Values from experiment

[experimental] NaReO4 (scheelite, I41/a, Z = 4): unit cell volume = 336.9 Å³, or 14.04 Å³ per atom
[experimental] Li5B7O12.5Cl (alloy, boracite type, F23, 204 atoms per cell): unit cell volume = 1787 Å³, or 8.76 Å³ per atom